Calculated properties

compound; space group; system; experiment; method; remark; result
barium aluminum telluride BaAl2Te4; P4/nbm, #125; iodine dopant on a tellurium site; -; hybrid DFT (HSE06); further charges may be stable; "(0/+1) charge transition level above the VBM 2.20 eV; (0/+1) charge transition level below the CBM 0.05 eV"
silver gallium aluminum selenide Ag2GaAlSe4; I-4, #82; 300 K; -; r²SCAN+rVV10; -; "Λ_median of heat-carrying phonons 4.4 nm; median speed of heat-carrying phonons 1.3 km/s; median lifetime of the phonons responsible for heat conduction 3.9 ps"
melilite-type Be2Y2SiO7; -; -; -; DFT (r2SCAN); signs depend on the cell's orientation; "electro-optical coefficient r41 -0.42 pm/V; electro-optical coefficient r63 -0.23 pm/V"
YMnS3; Pnma; -; -; DFT (r2SCAN); -; "phonon free energy at 50 K 37 meV per atom; phonon free energy at 100 K 34 meV per atom; phonon free energy at 200 K 18 meV per atom; phonon free energy at 298 K -7 meV per atom; phonon free energy at 600 K -129 meV per atom; phonon free energy at 1000 K -348 meV per atom"
InAsS4; I-4, #82; -; -; vdW-DF-cx; doubtful: it includes the strain energy of another functional's geometry; formation enthalpy -0.24 eV atom⁻¹
silver iridium fluoride Ag3IrF6; P2_1/c, #14; -; -; DFT (r2SCAN); -; "electron m* (∥ b) 0.48 m_0; electron effective mass m* parallel to the reciprocal axis a* 0.52 m_0; m_e* along c 0.56 m_0"
ordered Zr0.5Ti0.5O2; Cmmm, #65; -; ZrTiO4 (Pbcn): formation enthalpy = -2024.1 kJ/mol (298 K); DFT (r2SCAN); -; formation enthalpy -3.46 eV atom⁻¹
Na2B8O13; P2_1/c, #14; -; -; HSE06+D3; -; calculated min. direct gap 7.39 eV